Simulation summary

[PBEsol] PdIrTi6 (Pm-3, No. 200), Ag_{Ir} defect, 1 in 4: substitutional energy = 1.97 eV
[PBEsol] GaZn3Ca (I4mm, No. 107), Sn_{Ga} defect, 1 in 5: substitutional energy = 0.01 eV
[HSE06] Cu2AgI4 (I-4, No. 82), Br_{I} defect, 1 in 20: substitutional energy = -0.17 eV
[PET-MAD-S 1.6 (machine-learned potential)] Nb3WSeTe7 (Cm), Sb substituting for Se, 1 in 4 (remark: doubtful: it includes the strain energy of another functional's geometry): substitutional energy = 1.25 eV
[r²SCAN] FrTl3I4 (Cmmm), Pb substituting for Tl (site 1 of 2), 1 in 12: substitutional energy = 1.68 eV
[SCAN+rVV10] platinum ditelluride (PtTe2) (P-3m1, No. 164), Ge_{Te} defect, 1 in 18 (remark: doubtful: it includes the strain energy of another functional's geometry): substitutional energy = 0.24 eV
[PBEsol] TiPt4Pd3Si8 (Pm), Ru substituting for Pt (site 3 of 4), 1 in 8: substitutional energy = 0.13 eV
[SevenNet-0 (machine-learned potential)] SrAl4O7 (C2/c), Br substituting for O (site 1 of 4), 1 in 28: substitutional energy = 4.90 eV